According to r²SCAN, In in P63/mmc has a volume of the conventional unit cell (4 atoms) of 105.3 Å³.